Computed values

r2SCAN run on TiTa3Al2C2 (P3m1) finished: energy above hull (E_hull) = 9 meV per atom, cohesion energy = 7.04 eV per atom, density of states at the Fermi level = 0.34 per eV per atom, bare electronic specific heat coefficient γ = 6.32 mJ/(mol K²), density = 9.81 g/cm^3, formation energy with SOC = -0.669 eV per atom
r²SCAN+rVV10 run on Cs2Au2TiTe4 (C222) finished: molar heat capacity at constant volume at 50 K = 133.2 J/(mol K), molar heat capacity at constant volume at 100 K = 184.5 J/(mol K), molar heat capacity at constant volume at 200 K = 211.5 J/(mol K), molar heat capacity at constant volume at 298 K = 217.8 J/(mol K), molar heat capacity at constant volume at 600 K = 223.2 J/(mol K), molar heat capacity at constant volume at 1000 K = 224.1 J/(mol K)
r2SCAN run on orthorhombic BaSrCuGeSi2 (Fmmm) finished: energy above hull (E_hull) = 13 meV per atom, cohesion energy = 4.04 eV per atom, density of states at the Fermi level = 0.15 per eV per atom, bare electronic specific heat coefficient γ = 2.16 mJ/(mol K²), density = 4.72 g/cm^3
r2SCAN run on Pd5In2Ga (Pbam) finished: energy above hull (E_hull) = 0.0 meV per atom, cohesion energy = 4.13 eV per atom, density of states at the Fermi level = 0.38 per eV per atom, bare electronic specific heat coefficient γ = 7.12 mJ/(mol K²), density = 10.79 g/cm^3
r2SCAN run on tetragonal Fe2CrGe (I4/mmm) finished: energy above hull (E_hull) = 111 meV per atom, cohesion energy = 4.12 eV per atom, density of states at the Fermi level = 0.75 per eV per atom, bare electronic specific heat coefficient γ = 7.04 mJ/(mol K²), density = 7.65 g/cm^3
r2SCAN run on orthorhombic La3Pt2Si3 (Cmcm) finished: energy above hull (E_hull) = 20 meV per atom, cohesion energy = 5.77 eV per atom, density of states at the Fermi level = 0.37 per eV per atom, bare electronic specific heat coefficient γ = 7.04 mJ/(mol K²), density = 7.92 g/cm^3, formation energy with SOC = -1.119 eV per atom
r2SCAN run on cubic CaIn (Pm-3m) finished: energy above hull (E_hull) = 7 meV per atom, cohesion energy = 2.82 eV per atom, density of states at the Fermi level = 0.43 per eV per atom, bare electronic specific heat coefficient γ = 2.00 mJ/(mol K²), density = 4.55 g/cm^3
r2SCAN run on orthorhombic Zr3CuS (Cmcm) finished: energy above hull (E_hull) = 18 meV per atom, cohesion energy = 5.59 eV per atom, density of states at the Fermi level = 0.97 per eV per atom, bare electronic specific heat coefficient γ = 11.45 mJ/(mol K²), density = 6.39 g/cm^3
r2SCAN run on La2Pd4Zn3 (Cmce) finished: energy above hull (E_hull) = 6 meV per atom, cohesion energy = 3.92 eV per atom, density of states at the Fermi level = 0.38 per eV per atom, bare electronic specific heat coefficient γ = 8.01 mJ/(mol K²), density = 8.78 g/cm^3
PBEsol+DMFT run on hexagonal manganese (Mn) (P6_3/mmc) finished: coefficient of the T-linear term in the electronic heat capacity = 4.171 mJ/(mol K²) [lab value: Mn (α, I-43m): Sommerfeld coefficient 13.8 mJ/(mol K²)]
r2SCAN run on Mg2Pd3Au4 (C2/m) finished: energy above hull (E_hull) = 45 meV per atom, cohesion energy = 3.72 eV per atom, density of states at the Fermi level = 0.30 per eV per atom, bare electronic specific heat coefficient γ = 6.39 mJ/(mol K²), density = 13.04 g/cm^3, formation energy with SOC = -0.461 eV per atom
r2SCAN run on rhombohedral Sr2RhPdAl6 (R-3m) finished: energy above hull (E_hull) = 60 meV per atom, cohesion energy = 4.04 eV per atom, density of states at the Fermi level = 0.40 per eV per atom, bare electronic specific heat coefficient γ = 9.5 mJ/(mol K²), density = 4.21 g/cm^3
r²SCAN+rVV10 run on monoclinic potassium hexaiodorhenate (K2ReI6) (P2_1/c) finished: phonon contribution to the entropy (T = 50 K) = 110.7 J/(mol K), phonon contribution to the entropy (T = 100 K) = 227.7 J/(mol K), phonon contribution to the entropy (T = 200 K) = 371.7 J/(mol K), phonon contribution to the entropy (T = 298 K) = 459.0 J/(mol K), phonon contribution to the entropy (T = 600 K) = 614.7 J/(mol K), phonon contribution to the entropy (T = 1000 K) = 729.0 J/(mol K)
PBEsol+DMFT run on CoV2S6 (C2/m), on the lattice of MnV2S6 finished: coefficient of the T-linear term in the electronic heat capacity = 27.972 mJ/(mol K²)
r2SCAN run on monoclinic Ca2Ir2Sn3 (C2/m) finished: energy above hull (E_hull) = 58 meV per atom, cohesion energy = 4.60 eV per atom, density of states at the Fermi level = 0.36 per eV per atom, bare electronic specific heat coefficient γ = 5.95 mJ/(mol K²), density = 8.69 g/cm^3, formation energy with SOC = -0.562 eV per atom
r²SCAN+DMFT at 600 K with a fixed double counting run on LuCoIn2 (Cmcm), double counting: fixed, bands: r2scan, kelvin: 600 finished: proportion of states on the magnetic ions at the poorer edge of the DMFT band gap, defined as 0 if the gap is absent or set by a broad band = 0.00 %, electronic heat capacity coefficient by DMFT = 9.6 mJ/(mol K²)
r2SCAN run on SrPt2Ga5 (Immm) finished: energy above hull (E_hull) = 25 meV per atom, cohesion energy = 4.11 eV per atom, density of states at the Fermi level = 0.26 per eV per atom, bare electronic specific heat coefficient γ = 4.80 mJ/(mol K²), density = 9.06 g/cm^3, formation energy with SOC = -0.677 eV per atom
r2SCAN run on trigonal PuMgBe2H8 (P-3) finished: energy above hull (E_hull) = 44 meV per atom, cohesion energy = 2.86 eV per atom, density of states at the Fermi level = 0.05 per eV per atom, bare electronic specific heat coefficient γ = 1.4 mJ/(mol K²), density = 4.33 g/cm^3, formation energy with SOC = -0.232 eV per atom
PBEsol+DMFT run on rhombohedral CoPt3Al4 (R3) finished: coefficient of the T-linear term in the electronic heat capacity = 17.672 mJ/(mol K²)
r2SCAN run on Hf3MoC4 (R-3m) finished: energy above hull (E_hull) = 64 meV per atom, cohesion energy = 7.70 eV per atom, density of states at the Fermi level = 0.21 per eV per atom, bare electronic specific heat coefficient γ = 4.08 mJ/(mol K²), density = 11.88 g/cm^3, formation energy with SOC = -0.798 eV per atom
r2SCAN run on Mo3Zn3N (Fd-3m) finished: energy above hull (E_hull) = 0.0 meV per atom, cohesion energy = 3.95 eV per atom, density of states at the Fermi level = 0.54 per eV per atom, bare electronic specific heat coefficient γ = 8.82 mJ/(mol K²), density = 9.28 g/cm^3
r2SCAN run on hexagonal Nb2Cr3Mn (P6_3/mmc) finished: energy above hull (E_hull) = 134 meV per atom, cohesion energy = 4.30 eV per atom, density of states at the Fermi level = 0.79 per eV per atom, bare electronic specific heat coefficient γ = 11.16 mJ/(mol K²), density = 7.85 g/cm^3
r2SCAN run on tetragonal MgCoGa (I4mm) finished: energy above hull (E_hull) = 123 meV per atom, cohesion energy = 3.17 eV per atom, density of states at the Fermi level = 0.36 per eV per atom, bare electronic specific heat coefficient γ = 2.58 mJ/(mol K²), density = 5.85 g/cm^3
r²SCAN+rVV10 run on glassy Al-Ti-O (cation ratio Al:Ti = 76:24) (remark: a learned potential made the glass) finished: vibrational contribution to the entropy at 300 K = 1.67 k_B per atom, zero-point energy = 87.0 meV per atom